Computed values

r²SCAN predicts that MoV in Imma (same cell size and shape as NbMo) has a lowest zone-center optical phonon frequency (negative if imaginary) of 159.3 cm⁻¹, a dimensionless electron–phonon coupling λel-ph of 0.453 and an electronic mean free path ℓ at 300 K of 5.504 nm.
r²SCAN gives ordered MgS0.5Se0.5 in R-3m (under biaxial strain of +1% in the (0001) plane, other dimensions fixed) a lowest zone-center optical phonon frequency (negative if imaginary) of 131.3 cm⁻¹.